First-principles data

CeGd3S4 in C2/m was studied in DFT-r2SCAN, where its electrons per atom (filled shells, S 3p) equals 4.5 and its band centre from the Fermi level (filled shells, S 3p) equals -5.12 eV.

SrPdPt in Imma was studied in DFT-r2SCAN, where its shear modulus equals 43.7 GPa, its Young's modulus equals 116 GPa, its Poisson ratio equals 0.33, its density equals 10.7 g/cm³, its hydrostatic bulk modulus equals 110 GPa and its universal anisotropy index equals 0.22.

Within DFT-r2SCAN, double perovskite Sr2InSbO6 (at 600 kelvin) is found to have a lattice thermal conductivity of 2.2 W/(m K), an isotopically pure lattice thermal conductivity of 2.2 W/(m K), a lattice thermal conductivity in 100 nm grains of 1.9 W/(m K), a lattice thermal diffusivity of 0.74 mm²/s, an isochoric heat capacity of 2.91 MJ/(m³ K) and a heat capacity weighted anharmonic linewidth percent of frequency of 6.5.

PaVCo2H6 in R-3m was studied in DFT-HSE06, where its theoretical gap of one spin equals 0.66 eV.

Mn8Co6Si4Bi5 in Cmmm was studied in DFT-r2SCAN, where its bulk modulus equals 74 GPa.

Within r2SCAN+U, NaCoPaO4 in Imma is found to have a distance to the next valence band of its spin of 0.00 eV.

Sc3MgPt2 in P4/mmm was studied in DFT-r2SCAN, where its interband ε2 (0.5 eV) equals 52, its interband ε2 (0.75 eV) equals 28, its interband ε2 (1 eV) equals 27, its interband ε2 (1.25 eV) equals 20, its interband ε2 (1.5 eV) equals 15 and its interband ε2 (2 eV) equals 11.

Within DFT-HSE06, a Cu atom occupying a Ba lattice site in rhombohedral BTO is found to have a transition level above valence band (+1/0) of 1.27 eV, a transition level below conduction band (+1/0) of 2.93 eV, a transition level above valence band (0/-1) of 2.61 eV and a transition level below conduction band (0/-1) of 1.59 eV.

Ti3NbO8 in P2/m was studied in DFT-r2SCAN, where its volume equals 10.8 Å³ per atom.

Li4Mn3HfS8 in R-3m was studied in DFT-r2SCAN, where its resistivity times mean free path along worst axis equals 77.7 ×10⁻¹⁶ Ω m² and its spin polarisation of current equals -3 %.

Within PBEsol+DMFT, VW(100) surface in Cmmm (film thickness 4.6 Å) is found to have a largest lasting moment of a d shell in the paramagnet of 0.769 μB, a largest instantaneous moment of a d shell of 2.096 μB and a mass enhancement of the quasiparticles of 1.329.

Within DFT-r2SCAN, devitrite (Na2Ca3Si6O16) is found to have an elastic constant (C44) of 42.1 GPa, an elastic constant (C55) of 41.5 GPa, an elastic constant (C66) of 24.5 GPa, an elastic constant (C14) of -7.8 GPa, an elastic constant (C15) of 1.4 GPa and an elastic constant (C16) of 0.0 GPa.

Co2Cu5Al in R-3m was studied in SevenNet-l3i5 (machine-learned potential), where its elastic constant C44 equals 42.92 GPa and its Poisson's ratio (Hill average) equals 0.367.

Within r2SCAN+rVV10, RbTl2YCl6 in R3 is found to have an energy above hull of 52 meV/atom, a cohesive energy of 3.80 eV/atom, a density of 4.06 g/cm³ and a formation energy with spin-orbit coupling of -1.989 eV/atom.

Eu2AuGe3(001) surface in Fmmm (top layer 2 Eu, then AuGe and, on the other side, top layer AuGe, then 2 Ge) was studied in DFT-r2SCAN, where its mean surface energy equals 1.05 J/m² and its mean tensile surface stress averaged over directions equals 0.4 N/m.

C3H6N8Na2O4 in P-1 was studied in r2SCAN+rVV10, where its electrons per atom (filled shells, H 1s) equals 0.4 and its band centre from the valence band top (filled shells, H 1s) equals -6.21 eV.

Within DFT-r2SCAN, Nb2Ru in Fmmm (remark: doubtful) is found to have a lattice constant c of 9.681 Å.

Nb2Pd3Pt3 in Pmmn (superlattice period 2 + 2) was studied in r2SCAN+D3(BJ), where its density of states within about 0.4 eV of the Fermi level equals 0.478 states/eV per atom.

Within DFT-PBEsol, Ti2Ag in I4/mmm (uniaxially strained by -1.5% along [001]) is found to have a density of states within about 0.2 eV of the Fermi level of 0.661 states/eV per atom, a mean Fermi velocity of 3.383 10⁵ m/s, an energy relative to the unstrained cell of 0.136 meV/atom and a uniaxial stress, positive in tension of -0.627 GPa.

Within r2SCAN shifted to the HSE06 gap, STO in P21/m is found to have an onset of direct absorption at 1 per μm of 5.94 eV, a theoretical onset above band gap of 0.15 eV, an onset of direct absorption at 10 per μm of 5.99 eV, a direct absorption at 589 nm of 0.00 per μm and an efficiency of an ideal solar cell 0.5 μm thick by direct absorption of 0.0 %.

Ta3RuN in Cmcm was studied in DFT-r2SCAN, where its theoretical band gap equals 0.00 eV.

BiScIn2O6 in R3 (at 300 kelvin) was studied in DFT-r2SCAN, where its frequency below which heat is carried in 100 nm grains (50%) equals 57 cm-1 and its frequency below which heat is carried in 100 nm grains (90%) equals 212 cm-1.

CdSb2 in I4122 was studied in DFT-PBEsol, where its elastic constant C33 equals 64.02 GPa, its elastic constant C44 equals 24.02 GPa and its Poisson's ratio (Hill average) equals 0.319.

amorphous Si73Mg27 oxynitride with 69% N was studied in r2SCAN+rVV10 (remark: a learned potential made the glass), where its electronic dielectric constant equals 3.56 and its static dielectric constant equals 9.37.

Within PET-OMat-S (machine-learned potential), ordered Ba2Zn0.5Cd0.5 in Cmmm ((001) in-plane biaxial strain of -3%) (remark: without LO-TO splitting) is found to have a top optical phonon of 98 cm⁻¹.

Within DFT-r2SCAN, Rb3SrPu2O9 in Cm is found to have a volume of 16.8 Å³ per atom.

TiMnPd4 in C2/m was studied in DFT-r2SCAN, where its plasma frequency equals 3.32 eV, its rms Fermi velocity equals 3.70 ×10⁵ m/s, its resistivity times mean free path equals 18.0 ×10⁻¹⁶ Ω m², its lowest plasma frequency equals 2.28 eV, its highest plasma frequency equals 4.08 eV and its resistivity times mean free path along best axis equals 13.7 ×10⁻¹⁶ Ω m².

Within r2SCAN+U, NaCuPO4 in P212121 is found to have a mean spins with what they induce (Cu) of 1 μB.

Within r2SCAN with HSE06 band edges, a N atom occupying an O lattice site in Ca4Al2Si2O11 in C2 (4c site (0.02, 0.79, 0.75), most favorable growth conditions for this defect) is found to have a formation energy with Fermi level at valence band top (charge +1) of 1.45 eV, a formation energy with Fermi level at valence band top (charge 0) of 2.35 eV and a formation energy with Fermi level at valence band top (charge -1) of 4.16 eV.

Hf0.48Ba0.4Ti0.12O1.6 glass was studied in r2SCAN+rVV10 (remark: a learned potential made the glass), where its mean Born charge (Ba) equals 2.78 e, its mean Born charge (Hf) equals 4.56 e, its mean Born charge (O) equals -2.37 e and its mean Born charge (Ti) equals 4.06 e.

Within DFT-r2SCAN, HfNbCu2Si4 in P4mm is found to have a plasma frequency of 3.06 eV, a rms Fermi velocity of 5.49 ×10⁵ m/s, a resistivity times mean free path of 30.2 ×10⁻¹⁶ Ω m², a lowest plasma frequency of 1.55 eV, a highest plasma frequency of 3.59 eV and a resistivity times mean free path along best axis of 22.4 ×10⁻¹⁶ Ω m².

A neutral S-on-Se antisite (site 2 of 4) in Ge6SSe4Te in P3m1 (36 atoms per supercell, pure elements as reference) was studied in DFT-PBEsol, where its defect formation energy equals -0.04 eV.